compound	functional	remark	result
non-crystalline Zr–Al–O–N (27.1 at.% Zr, 13.3 at.% Al, 30.4 at.% O and 29.2 at.% N)	r2SCAN+rVV10	a learned potential made the glass	mean Born charge (Al) 2.89 e; mean Born charge (N) -3.15 e; mean Born charge (O) -2.57 e; mean Born charge (Zr) 4.85 e
non-crystalline Si18.2Y10.5La7.6O63.6	r2SCAN+rVV10	a learned potential made the glass	mean Born charge (La) 4.02 e; mean Born charge (O) -2.00 e; mean Born charge (Si) 3.18 e; mean Born charge (Y) 3.70 e
non-crystalline B22.9Ca7.2Si6.4Al3.6O59.8	r2SCAN+rVV10	a learned potential made the glass	mean Born charge (Al) 2.76 e; mean Born charge (B) 2.16 e; mean Born charge (Ca) 2.37 e; mean Born charge (O) -1.62 e; mean Born charge (Si) 3.16 e
non-crystalline Zn36.4Ge9.1O54.5	r2SCAN+rVV10	a learned potential made the glass	mean Born charge (Ge) 3.24 e; mean Born charge (O) -1.95 e; mean Born charge (Zn) 2.10 e
non-crystalline Si–Al–Zr–B–O–N (21.1 at.% Si, 8.9 at.% Al, 3.7 at.% Zr, 3.3 at.% B, 52.9 at.% O and 10.1 at.% N)	r2SCAN+rVV10	a learned potential made the glass	mean Born charge (Al) 2.74 e; mean Born charge (B) 1.96 e; mean Born charge (N) -2.11 e; mean Born charge (O) -1.79 e; mean Born charge (Si) 3.28 e; mean Born charge (Zr) 4.17 e
non-crystalline Si–Ca–O–N (34.1 at.% Si, 3.4 at.% Ca, 44.4 at.% O and 18.1 at.% N)	r2SCAN+rVV10	a learned potential made the glass	mean Born charge (Ca) 2.36 e; mean Born charge (N) -2.06 e; mean Born charge (O) -1.77 e; mean Born charge (Si) 3.17 e
non-crystalline Al19.2La12.4Ta6O62.4	r2SCAN+rVV10	a learned potential made the glass	mean Born charge (Al) 2.79 e; mean Born charge (La) 4.08 e; mean Born charge (O) -2.18 e; mean Born charge (Ta) 5.27 e
non-crystalline Al24.4B15.6O60	r2SCAN+rVV10	a learned potential made the glass	mean Born charge (Al) 2.76 e; mean Born charge (B) 2.19 e; mean Born charge (O) -1.69 e